Computed values

ordered In0.5Ga0.5P (#8) | r2SCAN+D4 | unit cell volume: 362.7 Å³ | number of atoms in the cell: 16 | volume per atom: 22.67 Å³
ordered Si0.5Ge0.375Sn0.125 (#6) | PBEsol | unit cell volume: 180.7 Å³ | number of atoms in the cell: 8
As2Te2S (P-1) | r2SCAN+rVV10 | unit cell volume (10 atoms): 295.4 Å³
Zr3Cu (#221) | MEAM (force field) | unit cell volume: 80.78 Å³ | number of formula units Z: 1 | volume per atom: 20.19 Å³
Tc5ZnGa3Si6 (#5) | r²SCAN | unit cell volume (60 atoms): 796.2 Å³ | volume per atom: 13.27 Å³
Cs3Er2NpS6 (#12) | r2SCAN+rVV10 | unit cell volume (Z = 2): 690.2 Å³
AgNi8In3 (#160) | r²SCAN | unit cell volume (hexagonal axes, Z = 3): 479.8 Å³
CuHf2As3 (P-4m2) | PBEsol | unit cell volume: 105.1 Å³ | number of atoms in the cell: 6
YNi (#194) | r²SCAN | unit cell volume (4 atoms): 82.56 Å³ | volume per atom: 20.64 Å³
CsRb2TlCl4 (P2/m) | HSE06 | unit cell volume: 302.9 Å³ | number of formula units Z: 1 | volume per atom: 37.86 Å³
BaTa2O6 (#123) | mBEEF | unit cell volume (9 atoms): 126.6 Å³
Sn (#194) | PET-MAD-S 1.6 (machine-learned potential) | unit cell volume (8 atoms): 284.7 Å³